r2SCAN meta-GGA run on CuSrNa2H5 (I4/mcm) finished: cell volume = 441.0 Å³, number of atoms in the cell = 36
r2SCAN meta-GGA run on SnHgBa3Se2S2F4 (C222_1) finished: cell volume (Z = 4) = 1308 Å³, volume per atom = 25.15 Å³
r²SCAN+SOC run on LuCaSe2 (R-3m) finished: cell volume (hexagonal axes) = 284.1 Å³, number of atoms in the cell = 12, volume per atom = 23.68 Å³
DFT (PBEsol) run on TiLa2MgO6 (R-3) finished: cell volume (hexagonal axes) = 358.7 Å³, number of atoms in the cell = 30